DFT results

Compound & Space group & Method & Remark & Result \\
\hline
triclinic Co3F12Mn & P-1, #2 & HSE & - & unit-cell volume 208.3 Å³; number of atoms in the cell 16 \\
monoclinic AlGaIn2Se4 & C2, #5 & r²SCAN & - & unit-cell volume 436.6 Å³; number of formula units Z 2; volume per atom 27.29 Å³ \\
Zr4GaC & P4/mcc & MACE-MPA-0 (machine-learned potential) & - & unit-cell volume (12 atoms) 213.5 Å³ \\
W2Nb2Ge3Si5 & P4mm & HSEsol & - & unit-cell volume 170.9 Å³; number of formula units Z 1 \\
LaAlTa2O8 & C2 & MACE-MPA-0 (machine-learned potential) & - & unit-cell volume 325.2 Å³; number of atoms in the cell 24 \\
tetragonal LaO4Ta & P-4m2, #115 & SevenNet-0 (machine-learned potential) & - & unit-cell volume (6 atoms) 74.71 Å³ \\
Ti5CrN6 & C2/m & GGA-PBEsol & not the ground state & unit-cell volume (Z = 2) 219.4 Å³; volume per atom 9.143 Å³ \\
BaRh3Zn2 & P6/mmm & GGA-PBEsol & - & unit-cell volume 105.7 Å³; number of formula units Z 1; volume per atom 17.62 Å³ \\
Ti2NbCoIr2Al6 & Amm2 & r²SCAN & - & unit-cell volume (24 atoms) 348.4 Å³; volume per atom 14.52 Å³ \\
orthorhombic CdPbS3Sn & Imm2, #44 & GGA-PBEsol & - & unit-cell volume 277.6 Å³; number of atoms in the cell 12; volume per atom 23.13 Å³ \\
tetragonal Ca3O6Sc2 & I4/mmm, #139 & rigid-ion Morse (force field) & - & unit-cell volume 309.4 Å³; number of atoms in the cell 22; volume per atom 14.07 Å³ \\
calcite CCaO3 & - & GGA-PBEsol & - & unit-cell volume (hexagonal axes) 364.6 Å³; number of atoms in the cell 30 \\
tetragonal Cu3PSe4 & I-42m, #121 & GGA-PBEsol & - & unit-cell volume (16 atoms) 321.6 Å³; volume per atom 20.10 Å³ \\
In3BP2As2 & Cm & PET-MAD-S 1.6 (machine-learned potential) & - & unit-cell volume 364.7 Å³; number of formula units Z 2 \\
monoclinic BK3P2 & C2/c, #15 & r²SCAN & - & unit-cell volume (Z = 4) 695.3 Å³ \\
tetragonal ordered In0.25Al0.75P & I-42m, #121 & r²SCAN & - & unit-cell volume (16 atoms) 346.1 Å³ \\
tetragonal SSeSnSr & P4/mmm, #123 & PET-OMat-S (machine-learned potential) & - & unit-cell volume (Z = 1) 112.9 Å³; volume per atom 28.22 Å³ \\
orthorhombic Bi2Cu2O4SSeSn & Cmcm, #63 & r²SCAN & - & unit-cell volume (Z = 4) 662.8 Å³; volume per atom 15.06 Å³ \\
cubic BHfOs3 & Pm-3m, #221 & GGA-PBEsol & - & unit-cell volume (5 atoms) 68.95 Å³; volume per atom 13.79 Å³ \\
rock-salt MgSe & Fm-3m & PBEsol+D3 & - & unit-cell volume 158.7 Å³; number of atoms in the cell 8 \\
rhombohedral Ag2AsBiO6 & R3, #146 & MACE-MPA-0 (machine-learned potential) & doubtful: it relaxed to a cell whose proportions differ from the given one's by over 8% & unit-cell volume (hexagonal axes, 30 atoms) 421.6 Å³ \\
FeCuAsI & R-3m & r2SCAN+rVV10 & - & unit-cell volume (hexagonal axes, Z = 6) 545.5 Å³ \\
orthorhombic Ga4NbRh6Ti & Cmmm, #65 & r²SCAN & - & unit-cell volume (Z = 2) 338.1 Å³; volume per atom 14.09 Å³ \\
MgCuGa2 & Cmcm & r²SCAN & - & unit-cell volume (Z = 4) 254.6 Å³; volume per atom 15.91 Å³ \\
L21 AlPd2Zr & - & B3LYP & - & unit-cell volume (Z = 4) 274.2 Å³; volume per atom 17.14 Å³ \\
VO2 & C2/m & HSE & - & unit-cell volume 185.5 Å³; number of formula units Z 6; volume per atom 10.30 Å³ \\
tetragonal Br4Cs2Cu & P4/mmm, #123 & r2SCAN+rVV10 & - & unit-cell volume (Z = 1) 287.8 Å³ \\
CdAu4As2 & R-3m & GGA-PBEsol & - & unit-cell volume (hexagonal axes) 385.3 Å³; number of atoms in the cell 21; volume per atom 18.35 Å³ \\
cubic Cd15SnTe16 & I-43m, #217 & r²SCAN & - & unit-cell volume (64 atoms) 2298 Å³; volume per atom 35.90 Å³ \\
triclinic BO3S3Sm3 & P-1, #2 & r2SCAN+rVV10 & - & unit-cell volume (20 atoms) 345.4 Å³ \\
cubic Na3TaTe4 & P-43m, #215 & GGA-PBE & - & unit-cell volume 441.4 Å³; number of formula units Z 1 \\
orthorhombic Bi4La3Y & Cmmm, #65 & vdW-DF-cx & - & unit-cell volume (Z = 2) 549.3 Å³ \\